Calculated properties

r2SCAN gives AuRhF₆ (#148) a unit-cell volume (hexagonal axes) of 312.2 Å³ and a number of formula units Z of 3.

r2SCAN+D4 predicts that Na₆OTe₂ (#164) has a unit-cell volume of 207.0 Å³ and a number of atoms in the cell of 9.

HSE06 gives ordered Cs₀.₅Rb₀.₅NaS (#99) a unit-cell volume of 175.8 Å³, a number of atoms in the cell of 6 and a volume per atom of 29.30 Å³.

PET-OMat-S (machine-learned potential) gives trigonal BaSi₂ (#164) a unit-cell volume (Z = 1) of 77.22 Å³ and a volume per atom of 25.74 Å³.

optPBE-vdW gives MgMnNi₄Au₂N₂ (#139) (remark: not the ground state) a unit-cell volume (20 atoms) of 243.0 Å³ and a volume per atom of 12.15 Å³.

PBEsol gives TiNb3Rh6Al2 (P-3m1) a unit-cell volume of 177.4 Å³ and a number of atoms in the cell of 12.

PET-OMat-S (machine-learned potential) gives Sn₂C₁₃Si (#156) a unit-cell volume of 149.8 Å³ and a number of atoms in the cell of 16.

PBEsol predicts that Co₃Ag₃Sn₂ (#25) has a unit-cell volume (8 atoms) of 123.2 Å³.

r2SCAN+rVV10 predicts that CaSn₄Te₅ (#71) has a unit-cell volume (20 atoms) of 638.6 Å³.

revTPSS predicts that LuGa2AlO6 (R3) has a unit-cell volume (hexagonal axes) of 306.3 Å³ and a number of atoms in the cell of 30.

r2SCAN gives ZnSnSb₂ (#122) a unit-cell volume (16 atoms) of 505.4 Å³.

r2SCAN+SOC gives Cu₃Al₃SiSe₈ (#81) a unit-cell volume of 334.8 Å³ and a number of formula units Z of 1.

r2SCAN+rVV10 predicts that RbCr₂SbTe₂ (#194) has a unit-cell volume (Z = 2) of 329.5 Å³ and a volume per atom of 27.46 Å³.

r2SCAN+U predicts that FeTi₆TaO₁₆ (#12) has a unit-cell volume of 510.2 Å³, a number of formula units Z of 2 and a volume per atom of 10.63 Å³.

PBEsol gives ScZrCu₂ (#99) a unit-cell volume of 66.87 Å³ and a number of formula units Z of 1.

r2SCAN+rVV10 gives Tl₂Pt₃Se₄ (#65) a unit-cell volume (Z = 2) of 410.4 Å³.